SevenNet-l3i5 (machine-learned potential) run on monoclinic MgHfTa2O8 [C2] finished: unit cell volume = 272.0 Å³, number of atoms in the cell = 24
GFN1-xTB (tight binding) run on NbMoSe4 [P-3m1] (remark: doubtful: it relaxed to a cell whose proportions differ from the given one's by over 8%) finished: unit cell volume (Z = 2) = 224.9 Å³
r2SCAN run on tetragonal Ca5Mg4In [P4/mmm] finished: unit cell volume (10 atoms) = 306.0 Å³
PBEsol run on orthorhombic V2Co3 [Cmcm] finished: unit cell volume = 221.1 Å³, number of formula units Z = 4, volume per atom = 11.06 Å³
r2SCAN run on WRuPdSi3 [Pmm2] finished: unit cell volume (Z = 1) = 96.06 Å³, volume per atom = 16.01 Å³
PBEsol run on tetragonal CdPb4Se5 [I-4m2] finished: unit cell volume = 730.4 Å³, number of atoms in the cell = 20, volume per atom = 36.52 Å³
r2SCAN run on orthorhombic U3Fe2Ge7 [Cmmm] finished: unit cell volume = 444.7 Å³, number of formula units Z = 2
PET-OMat-S (machine-learned potential) run on CsCuBr3 [I4/mmm] finished: unit cell volume = 661.0 Å³, number of formula units Z = 4, volume per atom = 33.05 Å³